DFT results

crystal	symmetry	theory	remark	result	measured
Ba2SrWO6	C2/m	DFT-r2SCAN	-	E above hull 0.0 meV per atom; cohesive energy Ec 6.08 eV/atom; calculated density 6.73 g/cm³; formation enthalpy with spin-orbit coupling -2.990 eV/atom	-
LiZn2GaSe4	I-42m	DFT-r2SCAN	-	E above hull 2 meV per atom; cohesive energy Ec 3.14 eV/atom; calculated density 4.74 g/cm³	-
francisite-type ErCu3O2(SeO3)2Cl	-	r²SCAN+U	4f levels left out	E above hull 0.0 meV per atom; calculated density 5.49 g/cm³; M_tot (excl. 4f) 3 μB per formula unit	-
Cu3NiCl8	C2/m	r²SCAN+U+rVV10	-	E above hull 17 meV per atom; calculated density 3.60 g/cm³	-
Tb2O3	Ia-3	DFT-r2SCAN	4f levels left out	E above hull 0.0 meV per atom; calculated density 7.99 g/cm³	density = 7.91 g/cm³ (cubic, 298 K)
K3GaO3	C2/m	DFT-r2SCAN	-	E above hull 0.0 meV per atom; cohesive energy Ec 3.76 eV/atom; calculated density 3.15 g/cm³	-
C18H18O2S2	P2_1/c	r²SCAN+rVV10	-	E above hull 146 meV per atom; cohesive energy Ec 4.94 eV/atom; calculated density 1.41 g/cm³	-
Tl2HgF4	Cmmm	DFT-r2SCAN	-	E above hull 76 meV per atom; cohesive energy Ec 2.89 eV/atom; calculated density 7.04 g/cm³; formation enthalpy with spin-orbit coupling -1.665 eV/atom	-
Y2CrTiO6	P2_1/c	r²SCAN+U	-	E above hull 24 meV per atom; calculated density 5.50 g/cm³	-
Sc2GeO5	C2/c	DFT-r2SCAN	-	E above hull 44 meV per atom; cohesive energy Ec 6.34 eV/atom; calculated density 4.04 g/cm³	-
Mg30SnVO32	P4/mmm	r²SCAN+U	-	E above hull 76 meV per atom; calculated density 3.81 g/cm³; formation enthalpy with spin-orbit coupling -2.904 eV/atom	-
Sr2HgUS5	Cmc2_1	r²SCAN+rVV10	-	E above hull 25 meV per atom; cohesive energy Ec 4.65 eV/atom; calculated density 5.81 g/cm³	-
TlLa2Cl7	C2/m	r²SCAN+rVV10	-	E above hull 110 meV per atom; cohesive energy Ec 4.44 eV/atom; calculated density 3.62 g/cm³; formation enthalpy with spin-orbit coupling -2.421 eV/atom	-
Y3In3UTe8	R-3m	r²SCAN+rVV10	-	E above hull 48 meV per atom; cohesive energy Ec 4.23 eV/atom; calculated density 5.91 g/cm³	-
C3H3N3S3	P-1	r²SCAN+rVV10	-	E above hull 100 meV per atom; cohesive energy Ec 4.53 eV/atom; calculated density 1.85 g/cm³	-
RbNaCuBr4	P-1	r²SCAN+rVV10	-	E above hull 61 meV per atom; cohesive energy Ec 2.94 eV/atom; calculated density 3.92 g/cm³	-
Sr2PrSbO6	P21/c	DFT-r2SCAN	4f levels left out	E above hull 0.0 meV per atom; calculated density 5.93 g/cm³; formation enthalpy with spin-orbit coupling -2.815 eV/atom	Sr2PrSbO6 (tetragonal): density = 6.02 g/cm³
C14H8N6Ni2	C2/c	r²SCAN+rVV10	-	E above hull 227 meV per atom; cohesive energy Ec 5.42 eV/atom; calculated density 2.00 g/cm³	-
Rb3La2NdO6	C2/m	DFT-r2SCAN	4f levels left out	E above hull 0.0 meV per atom; calculated density 5.51 g/cm³	-
AgPbRhF6	P4_2nm	DFT-r2SCAN	-	E above hull 44 meV per atom; cohesive energy Ec 3.73 eV/atom; calculated density 6.02 g/cm³; formation enthalpy with spin-orbit coupling -1.869 eV/atom	-
gallium vanadate (GaVO4)	C2/m	DFT-r2SCAN	-	E above hull 24 meV per atom; cohesive energy Ec 5.45 eV/atom; calculated density 4.52 g/cm³	-
BaSn3O4	P-62c	DFT-r2SCAN	-	E above hull 33 meV per atom; cohesive energy Ec 4.75 eV/atom; calculated density 5.93 g/cm³; formation enthalpy with spin-orbit coupling -1.849 eV/atom	-
C28H28Br2N2O12	P-1	r²SCAN+rVV10	-	E above hull 202 meV per atom; cohesive energy Ec 4.96 eV/atom; calculated density 1.77 g/cm³	-
Ag8Te3Se	P1	DFT-r2SCAN	-	E above hull 25 meV per atom; cohesive energy Ec 2.78 eV/atom; calculated density 7.84 g/cm³; formation enthalpy with spin-orbit coupling -0.080 eV/atom	-
InCrF5	Immm	r²SCAN+U	-	E above hull 133 meV per atom; calculated density 4.09 g/cm³	-
InGa2As3	Cc	r²SCAN+rVV10	-	E above hull 11 meV per atom; cohesive energy Ec 3.38 eV/atom; calculated density 5.47 g/cm³	-
C18H10Ca2CuO14	P-1	r²SCAN+rVV10	-	E above hull 148 meV per atom; cohesive energy Ec 5.58 eV/atom; calculated density 2.17 g/cm³	-
NiAlTeO6	P42nm	r²SCAN+U	-	E above hull 57 meV per atom; calculated density 5.75 g/cm³; formation enthalpy with spin-orbit coupling -1.729 eV/atom	-
ScPuS3	Pnma	DFT-r2SCAN	-	E above hull 11 meV per atom; cohesive energy Ec 5.40 eV/atom; calculated density 5.83 g/cm³; formation enthalpy with spin-orbit coupling -2.157 eV/atom	-
Na3PbF6	R3	DFT-r2SCAN	-	E above hull 64 meV per atom; cohesive energy Ec 3.79 eV/atom; calculated density 4.43 g/cm³; formation enthalpy with spin-orbit coupling -2.627 eV/atom	-
Tl2PbHgCl4	C2/m	r²SCAN+rVV10	-	E above hull 52 meV per atom; cohesive energy Ec 2.84 eV/atom; calculated density 6.74 g/cm³; formation enthalpy with spin-orbit coupling -1.021 eV/atom	-
Rb4CuHg3F12	I4/mmm	r²SCAN+U	-	E above hull 17 meV per atom; calculated density 5.81 g/cm³; formation enthalpy with spin-orbit coupling -2.216 eV/atom	-